First-principles data

compound  space group  method  remark  net magnetic moment [μB per formula unit]
tetragonal PdCu2Te  I4/mmm, No. 139  DFT (r2SCAN)  -  0.00
monoclinic CaLuAgS3  C2/m, No. 12  DFT-PBEsol  -  0.00
NaScO2  P63/mmc  DFT (r2SCAN)  -  0.00
PbGe5Te6  P3m1  r2SCAN+rVV10  -  0.00
monoclinic BiHgO2Cl  C2/m, No. 12  r2SCAN+D4  -  0.00
AuCu3-type TmPt3  -  r2SCAN+rVV10  4f moments left out  0.00
monoclinic BaCu3Si2  C2/m, No. 12  DFT (r2SCAN)  -  0.00
hexagonal KZnP  P63/mmc, No. 194  hybrid DFT (HSE06)  -  0.00
tetragonal CsK2FeH6  I4/mmm, No. 139  DFT (r2SCAN)  -  0.00
triclinic NiCo2Mn3(PO4)6  P1, No. 1  r2SCAN+U  -  7.00
A15 V3Si  Pm-3n, No. 223  revPBE+D3  -  0.00
monoclinic CsCu3Zn2V2O10Cl  C2, No. 5  DFT (r2SCAN)  -  0.00